Computed values

MACE-MPA-0 (machine-learned potential) run on intermetallic Mn5Os (space group Amm2, orthorhombic) finished: conventional cell volume (12 atoms) = 139.5 Å³, volume per atom = 11.62 Å³
r2SCAN+rVV10 run on PbCuCrS3 (lead copper chromium sulfide) (space group Pnma, orthorhombic) finished: conventional cell volume = 449.8 Å³, number of atoms in the cell = 24
DFT (r2SCAN) run on In2AgSbS2 (space group I-4m2, tetragonal) finished: conventional cell volume = 335.5 Å³, number of atoms in the cell = 12
DFT (r2SCAN) run on InGaAlSb3 (indium gallium aluminum antimonide) (space group Cm, monoclinic) finished: conventional cell volume (Z = 2) = 373.0 Å³, volume per atom = 31.08 Å³
r2SCAN+SOC run on nickel monotelluride (space group I4/m, tetragonal) finished: conventional cell volume (Z = 8) = 320.5 Å³
DFT (r2SCAN) run on intermetallic Sr2AgGa4Sn3 (space group P-4m2, tetragonal) finished: conventional cell volume = 250.1 Å³, number of formula units Z = 1, volume per atom = 25.01 Å³
DFT (r2SCAN) run on intermetallic Ba2Mg7 (space group R-3m, rhombohedral) finished: conventional cell volume (hexagonal axes, 54 atoms) = 1672 Å³
DFT (r2SCAN) run on CuHg2GaS4 (space group I-4) finished: conventional cell volume = 351.7 Å³, number of formula units Z = 2, volume per atom = 21.98 Å³
MACE-MPA-0+D3(BJ) (machine-learned potential) run on barium diiodide (space group P-3m1, trigonal) finished: conventional cell volume (3 atoms) = 150.4 Å³
r2SCAN+rVV10 run on perfluoropentacene (tetradecafluoropentacene) finished: conventional cell volume = 751.0 Å³, number of atoms in the cell = 72, volume per atom = 10.43 Å³
DFT (PBEsol) run on intermetallic Pd2AuSn2 (space group P3m1, trigonal) finished: conventional cell volume (Z = 1) = 95.84 Å³
DFT (PBEsol) run on Au8SnSi (gold tin silicide) (space group P-42m, tetragonal) finished: conventional cell volume (10 atoms) = 191.0 Å³
DFT (r2SCAN) run on CoPtCu6 (space group P-6m2) finished: conventional cell volume = 96.60 Å³, number of formula units Z = 1
DFT (PBEsol) run on Eu4As2O (space group I4/mmm, tetragonal) finished: conventional cell volume = 338.6 Å³, number of atoms in the cell = 14, volume per atom = 24.19 Å³
MACE-MPA-0 (machine-learned potential) run on Fe2CoPd (space group Pmmm) finished: conventional cell volume (Z = 1) = 51.34 Å³
hybrid DFT (HSE06) run on CsBrF2 (space group R-3m, rhombohedral) finished: conventional cell volume (hexagonal axes) = 385.8 Å³, number of atoms in the cell = 12, volume per atom = 32.15 Å³
SCAN+rVV10 run on AuCuAl2Se4 (gold copper aluminum selenide) (space group I-4, tetragonal) finished: conventional cell volume (Z = 2) = 358.2 Å³
DFT (r2SCAN) run on intermetallic Sr2Rh2Zn3 (space group C2/m, monoclinic) finished: conventional cell volume = 295.4 Å³, number of formula units Z = 2
r2SCAN+rVV10 run on Ni12AlAs3 (space group P4/mmm) finished: conventional cell volume = 176.1 Å³, number of formula units Z = 1
GFN1-xTB (tight binding) run on intermetallic NbRh8 (space group I4/mmm, tetragonal) finished: conventional cell volume (Z = 2) = 253.9 Å³, volume per atom = 14.11 Å³
rev-vdW-DF2 run on KBiTe2 (space group I41/amd) finished: conventional cell volume (16 atoms) = 573.8 Å³
DFT (r2SCAN) run on Li2CoSi3 (space group P63/mmc) finished: conventional cell volume = 156.4 Å³, number of atoms in the cell = 12
r2SCAN+rVV10 run on SnSb2O5 (space group Pnma, orthorhombic) finished: conventional cell volume = 488.0 Å³, number of formula units Z = 4
hybrid DFT (HSE06) run on Na7Lu8MgS16 (sodium lutetium magnesium sulfide) (space group R-3m, rhombohedral) finished: conventional cell volume (hexagonal axes) = 2038 Å³, number of formula units Z = 3
DFT (PBEsol) run on In2Sc3YP3N3 (space group C2/m, monoclinic) finished: conventional cell volume (Z = 2) = 414.5 Å³
DFT-LDA run on Cu7Se4 (space group P-43m) finished: conventional cell volume = 173.9 Å³, number of atoms in the cell = 11
PET-MAD-S 1.6 (machine-learned potential) run on orthorhombic SnAg3 finished: conventional cell volume = 150.9 Å³, number of formula units Z = 2
DFT (r2SCAN) run on intermetallic TaNb3Mn2Ru6 (space group I4mm, tetragonal) finished: conventional cell volume (24 atoms) = 367.7 Å³
rev-vdW-DF2 run on GeGa2Sb2Te7 (space group P3m1, trigonal) finished: conventional cell volume = 351.7 Å³, number of formula units Z = 1
DFT (r2SCAN) run on BaMnRuH6 (barium manganese ruthenium hydride) (space group Cc, monoclinic) finished: conventional cell volume (Z = 4) = 412.9 Å³, volume per atom = 11.47 Å³
PET-MAD-S 1.6 (machine-learned potential) run on Ca2Sn2SbP (space group P4mm) finished: conventional cell volume = 171.4 Å³, number of formula units Z = 1, volume per atom = 28.57 Å³
hybrid DFT (HSE06) run on Al4InN2P3 (space group R3m, rhombohedral) finished: conventional cell volume (hexagonal axes, Z = 3) = 515.4 Å³